Simulation summary

[GLLB-SC] orthorhombic Ba₃B₂N₄ (barium nitridoborate) [P2₁2₁2₁]: calculated excess of the least direct gap over the band gap in GLLB-SC = 0.15 eV